DFT results

| crystal | symmetry | theory | remark | result |
|---|---|---|---|---|
| NaTlPb₂ | P4/mmm, no. 123 | r²SCAN | - | magnetic moment 0.00 μB per formula unit |
| Sr₃Ga₂P₄ | C2/c, no. 15 | r2SCAN+rVV10 | - | net moment m per formula unit 0.00 μ_B |
| Nb₃Co₂RuSi₃ | Amm2, no. 38 | PBEsol | another spin order may be lower | magnetic moment 0.75 μB per formula unit |
| FeCo₂Ni₂Pt | Cm, no. 8 | r²SCAN | another spin order may be lower | net moment m per formula unit 8.50 μ_B |
| Cs2NaMnBr6 | P-3m1 | r2SCAN+U+rVV10 | - | net magnetic moment 4.0 μB per formula unit |
| AlVO3 | R-3 | r²SCAN | the magnetic order is undecided | total spin moment 0.00 μB per formula unit |
| YAgBr4 | Cmmm | HSEsol | - | total magnetic moment 0.00 μB/formula unit |
| TlCdI₃ | Pnma, no. 62 | r2SCAN+rVV10 | - | total spin moment per formula unit 0.00 μB |